First-principles data

Task: estimate the r2SCAN result for Sr2Cu(HSeO3)2(SeO3)2 (space group P-1) (at 300 K).
Answer: third-order force as a percentage of the second-order force for classical thermal displacements 17

Q: What does r2SCAN give for Y2Ir5GeB2 (space group P4/mbm)?
A: The real part of the dielectric constant at a wavelength of 633 nm is 8.6 and the ε2 at 633 nm is 18.

Q: What does r²SCAN+rVV10 give for Bi₂Sn₂Y₅ (space group Cmce, #64)?
A: The single-crystal elastic constant C11 is 126 GPa, the single-crystal elastic constant C12 is 40.4 GPa, the single-crystal elastic constant C13 is 37.7 GPa, the single-crystal elastic constant C22 is 115 GPa, the single-crystal elastic constant C23 is 22.8 GPa and the single-crystal elastic constant C33 is 118 GPa.

Q: What does r²SCAN+U shifted to the HSE06 gap give for Co₂CuO₈P₂ (space group P1̄, #2)?
A: The RI at 589 nm (18° from the c axis) is 1.71, the real part of the refractive index at 589 nm with the electric field 23° off the b axis is 1.81 and the index of refraction at 589 nm along a principal axis tilted 40° from a is 1.87.